First-principles data

When SrAg2Sn2 (I4/mmm, #139) is calculated with DFT-r2SCAN (remark: metallic, and in good metals electrons carry most of the heat), the K/μ is 3.78, the v_l is 3.28 km/s and the κ_L,min is 0.39 W m⁻¹ K⁻¹. When holes in Cu2SiO3 (Cmc21) is calculated with HSE06+SOC, the Seebeck coefficient (1e+18 cm⁻³ doping, 300 K) is 608 uV/K, the Seebeck coefficient (1e+19 cm⁻³ doping, 300 K) is 410 uV/K, the Seebeck coefficient (1e+20 cm⁻³ doping, 300 K) is 221 uV/K and the Seebeck coefficient (1e+21 cm⁻³ doping, 300 K) is 97 uV/K.